First-principles data

CoThI5Br (P-1) by r2SCAN+U => unit cell volume 674.6 Å³, number of formula units Z 2
In2PAs (R3m) by DFT (r2SCAN) => conventional cell volume (hexagonal axes) 323.7 Å³, number of formula units Z 3
clinocervantite (antimony tetroxide) by DFT (PBEsol) => cell volume (24 atoms) 306.2 Å³
MnB2ZrO6 (R-3) by MACE-MPA-0 (machine-learned potential) => unit cell volume (hexagonal axes, Z = 3) 327.9 Å³
Ni3Si (P63/mmc) by MACE-MPA-0 (machine-learned potential) => volume of the unit cell (Z = 2) 86.33 Å³
Pb2MgF6 (lead magnesium fluoride) (R3) by r2SCAN+rVV10 => conventional cell volume (hexagonal axes, Z = 3) 396.4 Å³
Cs3KRb2O6 (Imm2) by hybrid DFT (HSE06) => conventional cell volume (Z = 2) 585.9 Å³, volume per atom 24.41 Å³
vacancy-ordered double perovskite Rb2ZrI6 by r2SCAN+rVV10 => volume of the unit cell 1518 Å³, number of formula units Z 4, volume per atom 42.17 Å³
Al12O17 (aluminum oxide) (P63/mmc) by DFT (r2SCAN) => volume of the conventional unit cell 617.7 Å³, number of atoms in the cell 58
B20 PtAl (P213) by rev-vdW-DF2 => volume of the unit cell (Z = 4) 117.9 Å³, volume per atom 14.73 Å³
Y-Pd-Cu-Zn compound Y4PdCu2Zn (R-3m) by hybrid DFT (HSE06) => volume of the conventional unit cell (hexagonal axes, 24 atoms) 523.7 Å³
InGa2P3 (C2221) by PET-OMat-S (machine-learned potential) => volume of the conventional unit cell 542.3 Å³, number of atoms in the cell 24, volume per atom 22.60 Å³
In3AlNSb3 (P3m1) by hybrid DFT (HSE06) => unit-cell volume (8 atoms) 226.6 Å³
cubic lithium bismuthide by DFT (PBEsol) => volume of the conventional unit cell (Z = 4) 293.4 Å³
NaLi4BaSb3 (P4/mmm) by r2SCAN+rVV10 => cell volume V 213.2 Å³, number of formula units Z 1
W2OsRh3 (Pmn21) by DFT (r2SCAN) => volume of the unit cell 172.3 Å³, number of atoms in the cell 12
Na2PbGeTe3Se (Cm) by PET-MAD-S 1.6 (machine-learned potential) => unit cell volume 484.1 Å³, number of atoms in the cell 16
Fe-Ni-Pt compound Fe2NiPt5 (Pbam) by DFT (r2SCAN) => cell volume V 226.2 Å³, number of formula units Z 2, volume per atom 14.14 Å³
KLiBe2P2 (potassium lithium beryllium phosphide) (C2/m) by DFT (PBEsol) => unit-cell volume 199.2 Å³, number of atoms in the cell 12
NaLaO2 (I41/amd) by DFT (r2SCAN) => unit cell volume 263.0 Å³, number of formula units Z 4
CSi3 (P-4m2) by MS-PBEl => unit-cell volume (4 atoms) 59.43 Å³
Ni-Cu compound NiCu3 (Cmmm) by DFT (r2SCAN) => cell volume (Z = 2) 88.99 Å³
Mg2Sc2Ir4B (magnesium scandium iridium boride) (I4/mmm) by DFT (PBEsol) => unit cell volume 268.7 Å³, number of formula units Z 2
Au2AlGaS4 (gold aluminum gallium sulfide) (I222) by r2SCAN+D3(BJ) => unit cell volume 341.4 Å³, number of formula units Z 2